Computed values

Bi2Sb2C3H6Te5Cl2 (space group P1) by HSE06 with spin-orbit coupling => excess of the least direct gap over the band gap with spin-orbit coupling in HSE06 0.03 eV